DFT results

Zn5Au12Ca2 (R-3m) by DFT-r2SCAN => E_hull 57 meV atom⁻¹, E_coh 3.13 eV per atom, DOS at EF 0.32 per eV per atom, bare Sommerfeld coefficient 14.2 mJ/(mol K²), volumetric mass density 13.12 g/cm3, formation energy with SOC -0.366 eV per atom
WNb3Zr2 (R-3m) by DFT-r2SCAN => E_hull 54 meV atom⁻¹, E_coh 6.42 eV per atom, DOS at EF 1.53 per eV per atom, bare Sommerfeld coefficient 21.72 mJ/(mol K²), volumetric mass density 9.06 g/cm3, formation energy with SOC 0.024 eV per atom